Interstitial H in HgCdTeS (R3m) was studied in the study of a defect in HSE06 (with r2SCAN+rVV10's lattice and size correction), where its formation energy of interstitial H⁺ at the valence band maximum (HSE06, relative to H2 gas) equals 0.82 eV.